DFT results

DFT-r2SCAN predicts that Mg₅Au₄ (space group P6₃/mcm, hexagonal) has an interband contribution to ε2 at 3 eV of 4.5 and an interband contribution to ε2 at 5 eV of 3.3. DFT-r2SCAN predicts that Nb3GaC (space group Cmcm) has an electron-phonon coupling strength of 0.51, a partial λ of the lowest three phonon branches relative to λ_tot of 24 %, a superconducting Tc of 1.7 K, a Tc (anisotropic) of 2.1 K, a McMillan Tc of 2.0 K and an Allen-Dynes superconducting critical temperature of 2.0 K. DFT-r2SCAN gives PdSnTe (space group Pca21) a Drude plasma frequency of 1.61 eV, a root mean square (RMS) electron velocity on the Fermi surface of 3.66 ×10⁵ m/s, a ρλ of 75.4 ×10⁻¹⁶ Ω m², a smallest intraband plasma frequency of 1.45 eV, a maximum Drude plasma frequency of 1.72 eV and a best-axis ρλ of 66.6 ×10⁻¹⁶ Ω m². DFT-r2SCAN gives ordered TaTiGe₀.₅Si₀.₅ (space group P4mm, tetragonal) (applied [110]–[001] shear of +2.25%) an average DOS within approximately ±0.2 eV of the Fermi level of 0.511 states/eV per atom, a strain-induced change in total energy of 1.893 meV/atom and a shear stress component of 1.687 GPa. r2SCAN+rVV10 shifted to the HSE06 gap predicts that K₃LaNp₂Te₆ (space group C2/m, monoclinic) has a static refractive index n(0) of 2.47, a high-frequency dielectric constant of 6.09, an index of refraction at 589 nm of 2.98, a long-wavelength Δn of 0.280, a birefringence at 589 nm of 0.834 and an optical absorption edge at 1 μm⁻¹ (direct transitions only) of 1.98 eV. HISS predicts that Pb₄(BO₃)₂(SO₄) (space group P2₁/c, monoclinic) (r2SCAN-optimized structure) has a theoretical direct band gap of 4.92 eV. Experiment gives Pb4(BO3)2(SO4) (P21/c) a band gap of 4.03 eV (monoclinic). PET-OMat-S (machine-learned potential) predicts that MgLa₃N (space group Pmmm, orthorhombic) (biaxially strained by -1% in the (010) plane) has a strain-induced change in total energy of 1.368 meV/atom and an average of the two in-plane principal stresses (tension taken as positive) of -0.795 GPa. r2SCAN+U gives ScCrV₂O₆ (space group P1, triclinic) a Weiss temperature θW of -36 K. DFT-r2SCAN gives Y₃Mg₃Pt₂Cu (space group P6̄2m, hexagonal) an Y-4d N(EF) per eV per Y atom of 1.22, a Pt-5d N(EF) per eV per Pt atom of 0.16 and a Cu-3d N(EF) per eV per Cu atom of 0.083. DFT-r2SCAN predicts that the (100) face of SrAuAl₄ (space group Cmcm, orthorhombic) has an E_vac − EF of 3.81 eV. r2SCAN with HSE06's shift predicts that melt-quenched amorphous Ta-doped Al₂O₃ (18 cation % Ta) (remark: a learned potential made the glass) has a theoretical Eg (Tauc) of 5.282 eV and an index of refraction at 633 nm of 1.784. r2SCAN+D3(BJ) predicts that Ag2TaNb5O16 (space group P1) has a hole effective mass (harmonic mean over directions) of 2.167 m₀. DFT-r2SCAN gives SrY2Ir2 (space group I4/mmm) a Drude plasma frequency of 2.59 eV, a root mean square (RMS) electron velocity on the Fermi surface of 4.46 ×10⁵ m/s, a ρλ of 34.2 ×10⁻¹⁶ Ω m², a smallest intraband plasma frequency of 2.59 eV, a maximum Drude plasma frequency of 2.61 eV and a best-axis ρλ of 33.0 ×10⁻¹⁶ Ω m². r2SCAN + spin-orbit coupling gives La₂WO₆ (space group P2₁/c, monoclinic) a VB spin splitting of 0.00 meV, a VB spin-splitting coefficient α of 0.00 eV Å, a conduction-band spin splitting Δc of 0.00 meV and a linear spin-splitting coefficient of the conduction band of 0.00 eV Å. DFT-PBEsol predicts that TaGeSe₂ (space group P6₃/mmc, hexagonal) has a C33 of 193.8 GPa, a C44 of 11.52 GPa, a Poisson's ratio (Hill) of 0.310, a longitudinal wave speed cL in a polycrystal of 3.793 km/s, a transverse elastic wave velocity in the polycrystal of 1.990 km/s and a θD^el of 238.9 K. DFT-r2SCAN predicts that amorphous nickel-titanium-zirconium-boron (71 at.% Ni, 12 at.% Ti, 5 at.% Zr and 12 at.% B) (remark: a learned potential made the glass) has a mass density (ρ) of 7.955 g/cm3 and an energy of formation from the elements of -0.247 eV atom⁻¹. r2SCAN with HSE06 band edges gives Sb at the Ge position in Ag₂BeGeS₄ (space group I4̄, tetragonal) (at the chemical potential limit most favorable to the defect) a ΔEf(q = +1) with the Fermi energy at the VBM of -0.17 eV, a ΔEf(q = 0) with the Fermi energy at the VBM of 1.20 eV and a ΔEf(q = -1) with the Fermi energy at the VBM of 2.84 eV. r2SCAN+U predicts that WP₂O₇ (space group Pa3̄, cubic) has a separation of the two highest valence bands in the VBM spin channel of 0.00 eV. DFT-r2SCAN gives KBeP₃O₉ (space group P2₁2₁2₁, orthorhombic) a modulus of rigidity of 29.2 GPa, an E of 69.0 GPa, a Poisson's coefficient ν of 0.18, a calculated density of 2.44 g/cm3, an inverse volume compressibility of 36.0 GPa and an A^U of 0.99. DFT-r2SCAN predicts that CsAuGa2 (space group Cmcm) has a principal component of the electric field gradient at the cesium site of -12.5 ×10²¹ V/m², an electric field gradient asymmetry η at the cesium nucleus of 0.41, an absolute value of the nuclear quadrupole coupling constant of cesium of 1.04 MHz, a position of the highest-frequency peak in the cesium NQR spectrum of 0.219 MHz, a principal component of the electric field gradient at the gallium site of 8.23 ×10²¹ V/m² and an electric field gradient asymmetry η at the gallium nucleus of 0.21. DFT-r2SCAN gives Mg₃RhBi (space group Pmma, orthorhombic) a formation energy of -0.28 eV atom⁻¹. r2SCAN+rVV10 gives CsPa₂Cl₈ (space group P1̄, triclinic) a n(Cs 5p) per atom summed over filled states of 6.0, a centre of gravity of the occupied Cs 5p states with respect to the top of the valence band of -9.58 eV, a n(Pa 6d) per atom summed over filled states of 1.6, a n(Pa 5f) per atom summed over filled states of 2.0, a centre of gravity of the occupied Pa 5f states with respect to the top of the valence band of -1.23 eV and a n(Cl 3p) per atom summed over filled states of 5.3. r2SCAN+rVV10 gives MgTe (space group P6₃/mmc, hexagonal) a formation energy of -1.00 eV atom⁻¹. Measurements on MgTe (phase not stated) find a formation enthalpy of -209.3 kJ/mol, or -1.085 eV/atom (298.15 K). DFT-r2SCAN predicts that clinopyroxene-type LiVO₃ (remark: has imaginary modes) has a wavenumber of the most imaginary phonon mode of -47 cm-1, a largest phonon frequency in the Brillouin zone of 1048 cm-1 and a highest Γ-point LO phonon wavenumber of 1042 cm-1. DFT-r2SCAN gives CoGa₂Al₆ (space group P6̄2m, hexagonal) a Drude plasma frequency of 6.37 eV, a root mean square (RMS) electron velocity on the Fermi surface of 9.71 ×10⁵ m/s, a ρλ of 12.3 ×10⁻¹⁶ Ω m², a smallest intraband plasma frequency of 4.82 eV, a maximum Drude plasma frequency of 8.66 eV and a best-axis ρλ of 6.91 ×10⁻¹⁶ Ω m². r2SCAN+rVV10 predicts that melt-quenched amorphous Ti-Al-Nb-O (cation ratio Ti:Al:Nb = 71:20:9) (remark: a learned potential made the glass) has a minimum thermal conductivity at 300 K (Cahill-Pohl model) of 1.3 W/(m K), a Cahill-Pohl minimum thermal conductivity at high temperature of 1.5 W/(m K), a longitudinal sound speed cL of 6.75 km/s and a transverse sound speed cT of 3.60 km/s. r2SCAN+rVV10 with HSE06 band edges predicts that a Hg vacancy in Mg₂HgTe₃ (space group Cc, monoclinic) (remark: further charges may be stable) has a zero-phonon line energy E_ZPL for capture of an electron by the defect with charge -1 of 1.07 eV, a structural relaxation energy after a defect of charge -1 captures an electron of 0.39 eV, a mean energy of the phonons coupled to electron capture by a center of charge -1 of 22 meV, a lower bound on the HR factor for electron capture at charge -1 of 17.6, a classical barrier for nonradiative electron capture in the -1 charge state of 0.29 eV and a peak emission energy Eem for electron capture at charge -1 (if radiative) of 0.68 eV. a dielectric-dependent hybrid + spin-orbit coupling predicts that the interface of LaₓY₁₋ₓScO₃ (x = 0.5) with LaGaO₃ on a (001) LaGaO₃ substrate has a valence band offset ΔEv (positive if lower in LaGaO₃) of 0.117 eV, a theoretical band gap of La₀.₅Y₀.₅ScO₃ of 6.369 eV and a theoretical band gap of LaGaO₃ of 5.822 eV. DFT-r2SCAN gives Hf3Zr2Bi2 (space group C2/m) (remark: metallic, and in good metals electrons carry most of the heat) a bulk-to-shear modulus ratio of 2.20, a longitudinal wave velocity of 3.80 km/s, a vt of 2.02 km/s, a mean acoustic wave velocity of 2.26 km/s, a Debye characteristic temperature of 234 K and a minimum lattice thermal conductivity κ_min of 0.53 W/(m K). DFT-r2SCAN predicts that IrSi₃P₂ (space group P1, triclinic) has a largest component of the Pockels tensor of 2.01 pm/V, a max. electro-optic FOM (n³r) of 132 pm/V and a maximum electro-optic figure of merit n³r/ε (ε along the field) of 6.75 pm/V. r2SCAN+rVV10 gives NaIn(IO₃)₄ (space group P2₁/c, monoclinic) a mh* (17° from a) of 1.4 m₀, a hole eff. mass (17° from ab-plane normal) of 2.8 m₀ and a hole effective mass along b of 8.0 m₀. DFT-r2SCAN gives Fe₃Co₃Ni₂ (space group Immm, orthorhombic) a n(Fe 3d) per atom summed over filled states of 6.6, a centre of gravity of the occupied Fe 3d states with respect to the Fermi energy of -3.39 eV, a n(Co 3d) per atom summed over filled states of 7.8, a centre of gravity of the occupied Co 3d states with respect to the Fermi energy of -2.79 eV, a n(Ni 3d) per atom summed over filled states of 8.8 and a centre of gravity of the occupied Ni 3d states with respect to the Fermi energy of -2.27 eV.